crystal & space group & theory & unit cell volume (hexagonal axes) [Å³] & number of formula units Z & volume per atom [Å³] \\
\hline
Zr2TiS3Se3 & R3, rhombohedral & rev-vdW-DF2 & 613.0 & 3 & 22.70 \\